[DFT (r2SCAN)] LaHfCu10 in Pmmm: hull distance = 54 meV/atom, cohesive energy = 4.19 eV/atom, D(EF) = 0.60 per eV per atom, band-structure Sommerfeld coefficient γ_band = 17.0 mJ/(mol K²), volumetric mass density = 9.11 g cm⁻³, heat of formation with spin-orbit effects included = -0.083 eV/atom